Simulation summary

## Ba4SbTe2I (I4/mmm, tetragonal)
r2SCAN results
elastic modulus C33: 57.84 GPa
elastic modulus C44: 10.39 GPa
Poisson's ratio (Voigt–Reuss–Hill average): 0.256
polycrystalline longitudinal elastic wave velocity v_l: 3.157 km/s
transverse wave speed c_T in a polycrystalline solid: 1.808 km/s
Debye temperature Θ_D from the average sound velocity: 168.5 K

## NiRh5Al4 (P4/mmm, tetragonal)
r2SCAN results
enthalpy of formation: -0.93 eV/atom